Task: estimate the MS2 result for MoI2 (molybdenum diiodide) in Cmce, no. 64.
Answer: net magnetic moment 0.00 μB/atom

Task: estimate the r2SCAN result for CaLaNi2Pt6B2 in Cmmm, no. 65.
Answer: states at the Fermi level per eV per atom of its element (Ca 3d) 0.14, states at the Fermi level per eV per atom of its element (La 5d) 0.17, states at the Fermi level per eV per atom of its element (La 4f) 0.036, states at the Fermi level per eV per atom of its element (Ni 3d) 1.20, states at the Fermi level per eV per atom of its element (Pt 5d) 0.27 and states at the Fermi level per eV per atom of its element (B 2p) 0.17

Q: What does r²SCAN+rVV10 give for CsRbAg2I4 in I222, no. 23?
A: The electrons per atom (filled shells, Cs 5p) is 6.0, the band centre from the valence band top (filled shells, Cs 5p) is -7.44 eV, the electrons per atom (filled shells, Rb 4p) is 6.0, the band centre from the valence band top (filled shells, Rb 4p) is -10.26 eV, the electrons per atom (filled shells, Ag 4d) is 9.9 and the band centre from the valence band top (filled shells, Ag 4d) is -2.93 eV.

Q: What does r2SCAN give for Sr8Al in I4/mmm, no. 139?
A: The interband ε2 (0.5 eV) is 74, the interband ε2 (0.75 eV) is 45, the interband ε2 (1 eV) is 22, the interband ε2 (1.25 eV) is 16, the interband ε2 (1.5 eV) is 13 and the interband ε2 (2 eV) is 8.0.

Task: estimate the r²SCAN+rVV10 shifted to the HSE06 gap result for ScSbSe3 in R3m.
Answer: theoretical onset above band gap 0.01 eV, onset of direct absorption at 10 per μm 1.79 eV, direct absorption at 589 nm 15 per μm and efficiency of an ideal solar cell 0.5 μm thick by direct absorption 32.3 %

Q: What does HSE06@PBE give for a 2D form of Sn2SSe?
A: The ionization energy is 4.46 eV.

Q: What does r2SCAN give for Sr2NiSn8 in P4/mmm, no. 123?
A: The interband ε2 (3 eV) is 9.4 and the interband ε2 (5 eV) is 4.5.

Q: What does HSE06 give for Ag at an interstitial site in amorphous TeO2 (mean value for the sites sampled) (remark: this method missed its lab check; a learned potential made the glass)?
A: The vertical level above valence band (charge -1 to 0) is 0.61 eV and the vertical level below conduction band (charge -1 to 0) is 3.31 eV.

Task: estimate the PBEsol result for Pt5Cu4(1 0 0) in I4/mmm, no. 139 (12.1 Å thin film).
Answer: theoretical band gap 0.00 eV

Q: What does HSE06 give for InAl3AsSb3 in P3m1?
A: The lowest optical phonon at the zone centre (negative if imaginary) is 35.34 cm⁻¹.

Task: estimate the LDA (VWN) result for NiIn4Ag in P4/mmm.
Answer: density of states within about 0.2 eV of the Fermi level 0.420 states/eV per atom

Q: What does r²SCAN+rVV10 give for FrUZrTe5 in Pmma?
A: The net magnetic moment is 0.28 μB/atom.